Calculated properties

Task: estimate the r²SCAN with spin–orbit coupling result for SrY2S4 (Cmcm).
Answer: valence-band spin splitting 0.00 meV, valence-band spin-splitting coefficient α 0.00 eV Å, magnitude of the conduction-band spin splitting 0.00 meV and conduction-band spin-splitting constant α 0.00 eV Å

Q: What does DFT-r2SCAN give for Hg2Au3 (I4/mmm)?
A: The lowest ω_opt(Γ) (< 0 if imaginary) is 12.60 cm^-1.

Q: What does DFT-r2SCAN give for RuTi2Sc (Immm)?
A: The Vzz at the Sc nucleus is -3.24 ×10²¹ V/m², the Sc-site field-gradient asymmetry parameter is 0.64, the Sc quadrupolar coupling magnitude is 17.3 MHz, the highest NQR transition frequency for Sc is 3.53 MHz, the Vzz at the Ti nucleus is 2.87 ×10²¹ V/m² and the Ti-site field-gradient asymmetry parameter is 0.73.

Task: estimate the DFT-r2SCAN result for Ba2SnSbO6 (Fm-3m).
Answer: average Bader charge of Ba 1.60 e, average Bader charge of Sn 2.36 e, average Bader charge of Sb 2.63 e and average Bader charge of O -1.36 e

Q: What does r²SCAN+rVV10 give for MnBi3Tl4S8 (R-3m)?
A: The μ_0M_s is 0.13 T and the spin polarisation at the Fermi level is 48 %.

Q: What does DFT-r2SCAN give for Cr5LiSe8 (Cm)?
A: The m*h,b is 1.8 m_e, the hole mass mh at 11 degrees from [10−1] is 2.7 m_e and the hole mass mh at 28 degrees from [101] is 8.3 m_e.

Q: What does r²SCAN+rVV10 shifted to the HSE06 gap give for C15H8Cl4N2O (P-1)?
A: The real part of the refractive index at 589 nm with the electric field 31° off the a axis is 1.74, the RI at 589 nm (45° from the c axis) is 2.02 and the refractive index for 589 nm light polarised at an angle of 39° to the b-axis is 2.19.

Task: estimate the r²SCAN+rVV10 result for C10H10CdCl2N2 (P2_1/c).
Answer: energy above hull (E_hull) 186 meV per atom, cohesive energy per atom 4.75 eV/atom and mass density 2.02 g/cm³

Q: What does r²SCAN+rVV10 give for MgSb (Pnma)?
A: The interband ε2 averaged over 800–2500 nm is 1.8.

Task: estimate the WC result for Pb5GeSe3S3 (P4/mmm) (remark: doubtful: the gap is so narrow that the bands may be crossed or inverted).
Answer: theoretical minimum direct band gap 0.049 eV

Task: estimate the DFT-r2SCAN result for Ba2TiO4 (P21/c).
Answer: m*h,b 2.4 m_e, mh* (23° from a*) 2.7 m_e and effective hole mass along a direction tilted 23° from the c axis 12 m_e

Task: estimate the DFT-r2SCAN result for Hg3MgRb2F12 (R-3m).
Answer: μ_0M_s 0.069 T and spin polarisation at the Fermi level -100 %

Q: What does DFT-r2SCAN give for TaInZn2N4 (Pmn2_1)?
A: The Ta a-axis RMS displacement at 298 K is 0.055 angstrom, the b-axis RMS displacement of Ta at 298 K is 0.058 angstrom, the Ta c-axis RMS displacement at 298 K is 0.063 angstrom, the N a-axis RMS displacement at 298 K is 0.074 angstrom, the b-axis RMS displacement of N at 298 K is 0.074 angstrom and the N c-axis RMS displacement at 298 K is 0.076 angstrom.

Task: estimate the r²SCAN+rVV10 result for PtY8S3 (P6_3mc).
Answer: formation energy from the elements -1.31 eV/atom

Task: estimate the DFT-PBEsol result for rh-In2O3 (+1.5% equibiaxial strain in (11-20), other strain components zero).
Answer: lowest ω_opt(Γ) (< 0 if imaginary) 116.8 cm^-1

Task: estimate the r²SCAN+D3(BJ) result for YLaK2O4 (P2/m) ([010]–[001] shear strain: +3.38%).
Answer: static εr 15.6

Task: estimate the r²SCAN+D3(BJ) result for C12H10Cl2HgN2O4 (P-1) (under an applied pressure of 2 GPa).
Answer: average electron effective mass 3.22 m_e

Q: What does DFT-HSE06 give for Nb2MgB6 (P6/mmm) (remark: without LO-TO splitting)?
A: The top zone-centre optical mode is 895 cm^-1.

Q: What does DFT-r2SCAN give for Mo13Ta2 (P-1)?
A: The D(EF) with spin-orbit interaction is 0.46 per eV per atom.

Q: What does DFT-r2SCAN give for AuZnCsSe2 (Cmme)?
A: The theoretical band gap is 2.23 eV.

Q: What does DFT-r2SCAN give for V2MnIr2CuGa2 (P-4m2)?
A: The magnetic moment is 0.00 Bohr magnetons per atom.

Q: What does r²SCAN+rVV10 give for the ZnSnP2 (110)/ScPtSb (110) interface?
A: The ideal work of separation is 1.37 J/m², the minimum atom–atom distance between film and substrate is 2.43 angstrom and the interfacial dipole shift is 0.83 eV.

Task: estimate the r²SCAN+rVV10 with HSE06 band edges result for Pr at the K position in Al2K3As3 (P2_1/m) (crystallographic site 2e, x/a = 0.03, y/b = 0.25, z/c = 0.15) (remark: further charges may be stable).
Answer: emission FWHM at 300 K for hole capture in charge state +1 0.26 eV

Q: What does DFT-r2SCAN give for MoB3 (R-3m)?
A: The mean atoms-in-molecules (AIM) basin volume for Mo is 11.5 Å³ and the mean atoms-in-molecules (AIM) basin volume for B is 8.3 Å³.

Q: What does the study of doping limits (r²SCAN, against HSE06's band edges) give for CuZn2InS4 (I-4)?
A: The p-type Fermi-level pinning energy above the valence-band maximum is 0.43 eV, the n-type pinning energy below the CBM is 0.38 eV and the lower of the two doping limits, each measured into the gap from its band edge is 0.38 eV.

Q: What does r²SCAN+rVV10 and r²SCAN give for Ba3Se2S (C2/c)?
A: The vibrational frequency with the highest IR intensity is 120 cm^-1, the IIR of the strongest band is 262 km/mol, the total integrated IR intensity is 1507 km/mol and the maximum polar LO phonon wavenumber is 221 cm^-1.

Task: estimate the DFT-r2SCAN result for Os2TbSi2 (I4/mmm).
Answer: real part of the dielectric function at 633 nm 0.37 and ε″(633 nm) 8.4

Q: What does DFT-HSE06 give for the (101) surface of Ag2InGaSe4 (I-4) (ending in Ag over Se, from the bulk band edges)?
A: The surface EA is 4.68 eV.

Task: estimate the DFT-r2SCAN result for BaRh6B4 (P6/mmm).
Answer: degree of cancellation of the positive thermal expansivity contribution by negative-γ phonon modes at T = 300 K (r2SCAN meta-GGA) 0.00 % and r2SCAN full-QHA average linear CTE at 300 K 8.7 10⁻⁶/K

Q: What does a dielectric-dependent hybrid with spin–orbit coupling give for KNbO3/CaZrO3 (substrate: KTaO3(001)) (remark: this method failed a lab check: barrier for electrons)?
A: The conduction band offset (CaZrO3 relative to KNbO3) is 2.768 eV.

Q: What does DFT-HSE06 give for interstitial O in Y4Ga2O9 (P21/c)?
A: The transition level ε(0/-2) measured from the VBM is 2.57 eV and the transition level ε(0/-2) measured down from the CBM is 2.77 eV.

Task: estimate the DFT-HSE06 result for Ni2Li3F7 (Cmc2_1).
Answer: theoretical band gap 6.36 eV